Simulation summary

Q: What does DFT (LDA) give for AlInPSb in #8?
A: The cell volume V (16 atoms) is 425.6 Å³.

Task: estimate the DFT-PBEsol result for Tl3Lu in #221.
Answer: cell volume V (Z = 1) 100.1 Å³

Q: What does PET-MAD-S 1.6 (machine-learned potential) give for HgGeF6 in #148?
A: The cell volume V (hexagonal axes) is 321.6 Å³ and the number of formula units Z is 3.

Task: estimate the DFT-HSE06 result for Bi3In6Te2Se in #12.
Answer: cell volume V (Z = 2) 704.4 Å³

Q: What does DFT-r2SCAN give for Ga2Pt2PdSr in #164?
A: The cell volume V (6 atoms) is 115.4 Å³ and the volume per atom is 19.24 Å³.

Task: estimate the LAK result for MoTaCN in P31m.
Answer: cell volume V 139.0 Å³ and number of atoms in the cell 12

Task: estimate the SevenNet-l3i5+D3(BJ) (machine-learned potential) result for Bi2CaSrO6 in #146.
Answer: cell volume V (hexagonal axes) 461.9 Å³, number of atoms in the cell 30 and volume per atom 15.40 Å³

Task: estimate the DFT-PBEsol result for cubic perovskite cesium lead chloride.
Answer: cell volume V 176.3 Å³, number of atoms in the cell 5 and volume per atom 35.26 Å³